Q: What does r2SCAN with spin-orbit coupling give for AgMg2InTe4 (space group I-42m)?
A: The fraction of the CBM spin texture along a single axis (r2SCAN) is 50 %, the overall weight of one spin axis in the CB-edge spin texture with the r2SCAN meta-GGA is 50 % and the valley splitting energy at the top of the valence band with the r2SCAN meta-GGA is 0.000 meV.